{"compound": "Ca3Rh", "space_group": "Pnma", "method": "r²SCAN", "remark": "metallic, and in good metals electrons carry most of the heat", "bulk-to-shear modulus ratio": 1.90, "longitudinal sound velocity [km s⁻¹]": 4.18, "v_t [km s⁻¹]": 2.32, "average sound speed v_avg [km s⁻¹]": 2.59, "Debye characteristic temperature [K]": 249, "κ_min [W m⁻¹ K⁻¹]": 0.51}
{"compound": "zinc-blende aluminum phosphide", "method": "HSE06", "calculated smallest valence-to-conduction band separation at the same k-point [eV]": 4.20, "measured": "smallest direct gap = 3.62 eV (zincblende, 300 K, excitonic gap, photoluminescence)"}
{"compound": "BaNbRhO6", "space_group": "P312", "system": "(11-20) surface, t_film = 10.5 Å", "method": "r²SCAN", "valence band maximum below the vacuum level [eV]": 6.09}
{"compound": "Hf3Se4", "space_group": "C2/m", "method": "r²SCAN", "plasma energy ħω_p [eV]": 2.38, "Fermi-surface rms average of v_F [×10⁵ m/s]": 3.26, "λ × ρ_0 [×10⁻¹⁶ Ω m²]": 30.5, "lowest plasma frequency ω_p [eV]": 1.45, "ω_p,max [eV]": 2.85, "product of resistivity and electron mean free path along the most favourable axis [×10⁻¹⁶ Ω m²]": 23.0}
{"compound": "Ag2CdSiTe3S", "space_group": "Cm", "method": "r2SCAN+rVV10", "elastic stiffness C44 [GPa]": 17.9, "elastic stiffness C55 [GPa]": 20.5, "elastic stiffness C66 [GPa]": 9.1, "elastic stiffness C15 [GPa]": 0.0, "elastic stiffness C25 [GPa]": 1.2, "elastic stiffness C35 [GPa]": 0.4}
{"compound": "MgRuGa", "space_group": "Pmmm", "system": "under biaxial strain of +1.6% in the (100) plane", "method": "PBEsol", "lowest optical-branch frequency at the BZ center (negative for an imaginary mode) [cm⁻¹]": 139.1}
{"compound": "YbNi2Ge2", "space_group": "I4/mmm", "method": "r²SCAN", "interband part of Im ε(ω) at a photon energy of 3 eV": 10, "interband part of Im ε(ω) at a photon energy of 5 eV": 7.0}
{"compound": "Cs3Rh2F9", "space_group": "P63/mmc", "system": "temp. 300 K", "method": "r²SCAN", "phononic part of the thermal conductivity [W m⁻¹ K⁻¹]": 0.59, "isotope-pure lattice thermal conductivity (LTC) [W m⁻¹ K⁻¹]": 0.59, "lattice thermal conductivity of a polycrystal with 100 nm grains [W m⁻¹ K⁻¹]": 0.53, "lattice thermal diffusivity α_L [mm²/s]": 0.33, "heat capacity at constant volume (C_v) [MJ/(m³ K)]": 1.82, "heat-capacity-weighted anharmonic phonon linewidth as a percentage of frequency": 6.6}
{"compound": "Ti3Co2Au", "space_group": "P4/mmm", "method": "r²SCAN", "CIELAB lightness L*": 73, "a*": 4, "CIELAB b*": -6, "C*": 7}
{"compound": "tetragonal GeO2(100) grown on MoSe2(0001)", "method": "r2SCAN+rVV10", "work of separation (WoS) [J/m2]": 0.32, "shortest distance across the interface [Å]": 3.15, "interface dipole barrier [eV]": 0.48}
{"compound": "V5MoAl2", "space_group": "I4/mmm", "method": "r²SCAN", "volume-specific absorption cross-section σ_abs/V of a small sphere in H₂O (400–700 nm) [μm²/μm³]": 10, "volume-specific absorption cross-section σ_abs/V of a small sphere in H₂O (700–1350 nm) [μm²/μm³]": 2.7}
{"compound": "Tl3Bi2PuSe6", "space_group": "C2/m", "method": "r2SCAN+rVV10", "electron DOS mass m_de [m_0]": 0.60, "effective DOS N_c (T = 300 K) [cm⁻³]": 1.2e+19, "separation between the lowest conduction band and the next one of the same spin [eV]": 0.18, "density of states effective mass of holes [m_0]": 17, "effective density of states for holes at room temperature [cm⁻³]": 1.7e+21, "E(VB) − E(VB−1) in the spin channel of the valence-band maximum [eV]": 0.08}
{"compound": "Sc2Ir5P2", "space_group": "P4/mmm", "method": "PBEsol with spin–orbit coupling", "superconducting critical temperature T_c at μ* = 0.10 [K]": 0.00, "superconducting critical temperature T_c at μ* = 0.16 [K]": 0.00}
{"compound": "NbVO4F2", "space_group": "P1", "method": "r2SCAN+rVV10", "ρ [g cm⁻³]": 4.03, "E_hull (compound itself excluded from the hull) [meV/atom]": 34, "atomization energy per atom [eV atom⁻¹]": 5.98}
{"compound": "CoVO4", "space_group": "C2/m", "method": "r2SCAN+U", "formation enthalpy [eV atom⁻¹]": -1.81}
{"compound": "CrCoSe2", "space_group": "P-31m", "method": "r²SCAN", "remark": "doubtful; without LO-TO splitting", "top zone-centre optical mode [cm⁻¹]": 235}